DFT results

Formula; Symmetry; Theory; Result
Ta2Ru5IrB; P4/nmm; r2SCAN; "density 14.39 g/cc; decomposition energy (negative if stable) 2 meV/atom; cohesive energy 7.20 eV/atom; total DOS at the Fermi energy 0.52 per eV per atom"
Ba2MnF6 (barium manganese fluoride); I4/mmm; r2SCAN+U; "density 5.19 g/cc; decomposition energy (negative if stable) 23 meV/atom"
LaAgCd; P-62m; r2SCAN with the coupling to phonons; electronic specific heat coefficient γ calculated with r2SCAN 14.01 mJ/(mol K²)
WSeBr4; Cc; r2SCAN with spin-orbit coupling; valence-band-edge valley splitting calculated with r²SCAN 86 meV